Y3LuNi16Cd4 [P-43m] was studied in r2SCAN, where its volume equals 14.0 Å³ per atom.
Within N12, VRuCoSi3 [R3m] is found to have a volume of 13.7 Å³ per atom.
ZrGe [Fm-3m] was studied in LDA, where its volume equals 19.3 Å³ per atom.
Within r2SCAN, AcTiO2N [P21] is found to have a volume of 12.9 Å³ per atom.
Within r2SCAN, K2In3 [I4/mmm] is found to have a volume of 35.8 Å³ per atom.
Within r2SCAN, Sr4TiTa3O12 [Im-3m] is found to have a volume of 12.8 Å³ per atom.
pyrochlore Lu2V2O7 [Fd-3m] was studied in r²SCAN+D3(BJ), where its volume equals 10.9 Å³ per atom.
Within PBEsol, Pd2PtAu [P4/mmm] is found to have a volume of 15.2 Å³ per atom.